First-principles data

formula	symmetry	theory	bare plasma frequency ω_pl [eV]	root-mean-square Fermi velocity [×10⁵ m/s]	ρ_0 × λ [×10⁻¹⁶ Ω m²]	minimum unscreened plasma frequency [eV]	largest intraband plasma frequency [eV]	ρλ product along the best axis [×10⁻¹⁶ Ω m²]
Ba2Zn3Ga	Cm	r2SCAN	2.42	3.86	35.2	1.81	3.06	23.9
triclinic Zr2Hf4Sc3	P-1, triclinic	r2SCAN	1.98	2.09	28.7	1.64	2.23	23.3
orthorhombic CuPtCa2	Amm2, orthorhombic	r2SCAN	4.14	6.74	20.1	3.18	5.11	13.6
Ag2OF	Imma	r2SCAN	0.30	1.35	837	0.20	0.37	541
monoclinic CuSr3Ge3	C2/m, monoclinic	r2SCAN	2.18	3.86	43.9	1.05	3.17	24.1
hexagonal Ru5Mn	P-62m, hexagonal	r2SCAN	4.24	3.63	11.1	3.52	4.56	9.80
monoclinic Sn2In3GeTe6	C2/m, monoclinic	r²SCAN+rVV10	4.41	7.33	19.7	4.27	4.62	18.0
tetragonal RhCo2FeN	P4/mmm, tetragonal	r2SCAN	3.75	3.18	12.4	3.60	4.03	10.6